First-principles data

LiPF6 [R-3]
functional: r²SCAN
conduction-band effective mass: 0.79 mₑ